compound  space group  theory  remark  result
WMo₂Se₉  P-3m1  DFT-PBEsol  -  unit cell volume 350.4 Å³; number of formula units Z 1
titanium tin carbide  P-6m2  DFT (r2SCAN)  -  unit cell volume (8 atoms) 119.2 Å³
In₈Pd₃Ni  Pm-3m  DFT (LDA)  -  unit cell volume 242.9 Å³; number of formula units Z 1; volume per atom 20.24 Å³
V₂ZrTe₄  C2/m  PET-OMat-S (machine-learned potential)  not the ground state  unit cell volume (Z = 2) 367.8 Å³
CaCeBi2O6  P-1  DFT (r2SCAN)  -  unit cell volume (Z = 2) 318.8 Å³
GaIn₃N₄  Cm  hybrid DFT (HSE06)  -  unit cell volume (16 atoms) 229.9 Å³; volume per atom 14.37 Å³
Cu₄PtRh  P4/mmm  BEEF-vdW  -  unit cell volume (6 atoms) 79.89 Å³; volume per atom 13.31 Å³
Mg₂BaP₂O₈  P-3  DFT (r2SCAN)  -  unit cell volume 198.1 Å³; number of formula units Z 1
Ir₂Si₃  P6₃/mmc  DFT (LDA)  -  unit cell volume 150.2 Å³; number of atoms in the cell 10
Fe₂YLaSi₂  P4/nmm  DFT (r2SCAN)  -  unit cell volume 233.0 Å³; number of atoms in the cell 12
Ta₆C₅  C2/m  r2SCAN+rVV10  -  unit cell volume 261.6 Å³; number of atoms in the cell 22
Zn₂GeTiP₄  I-4  SevenNet-0 (machine-learned potential)  -  unit cell volume 339.7 Å³; number of atoms in the cell 16
Cu₅NiPt₄  P4/mmm  DFT (r2SCAN)  -  unit cell volume (10 atoms) 130.2 Å³; volume per atom 13.02 Å³
sodium hexafluorophosphate  P6₃/m  DFT (r2SCAN)  -  unit cell volume 201.9 Å³; number of formula units Z 2; volume per atom 12.62 Å³
C6H14ClNO6  P21  r2SCAN+rVV10  -  unit cell volume (Z = 2) 485.5 Å³
RbIrTe2  P-3m1  r2SCANh  -  unit cell volume (Z = 1) 117.7 Å³; volume per atom 29.42 Å³
ZnCd₅Se₂S₂Te₂  Cm  DFT (r2SCAN)  -  unit cell volume 685.3 Å³; number of formula units Z 2
FeLaS₃  R3m  DFT-PBE  -  unit cell volume (hexagonal axes, 15 atoms) 302.4 Å³; volume per atom 20.16 Å³
HfZn₂GeO₆  R3  MACE-MPA-0 (machine-learned potential)  -  unit cell volume (hexagonal axes, 30 atoms) 327.2 Å³
In5PbSb3Te  P1  r2SCAN+rVV10  -  unit cell volume (10 atoms) 357.0 Å³
tin carbide  P-4m2  MS2  -  unit cell volume (8 atoms) 133.8 Å³
LiCrTe2  R-3m  hybrid DFT (HSE06)  -  unit cell volume (hexagonal axes) 349.4 Å³; number of atoms in the cell 12
Zr2CoPtCu2Sn2  P-4m2  hybrid DFT (HSE06)  -  unit cell volume (8 atoms) 131.5 Å³
ZnMgSSe  R3m  PET-MAD-S 1.6 (machine-learned potential)  -  unit cell volume (hexagonal axes, 12 atoms) 273.0 Å³
Ni₂CdO₄  Fd-3m  DFT-PBEsol  -  unit cell volume 603.4 Å³; number of atoms in the cell 56; volume per atom 10.77 Å³
PbZnCu₂S₄  Pmn2₁  DFT (r2SCAN)  -  unit cell volume 330.4 Å³; number of formula units Z 2
TiHf₄C₅  R-3m  DFT (r2SCAN)  -  unit cell volume (hexagonal axes) 361.2 Å³; number of formula units Z 3
Au₉Ni₂Li  P-3m1  HISS  -  unit cell volume (Z = 1) 191.2 Å³
TlPd  Pm-3m  DFT (r2SCAN)  -  unit cell volume (Z = 1) 38.12 Å³
LuPrSe₃  Cmcm  DFT-PBE  -  unit cell volume (Z = 4) 533.6 Å³
rock-salt MnO  Fm-3m  hybrid DFT (HSE06)  -  unit cell volume (8 atoms) 86.80 Å³
Cr₅RbTe₈  C2/m  r2SCAN+rVV10  -  unit cell volume (Z = 2) 760.2 Å³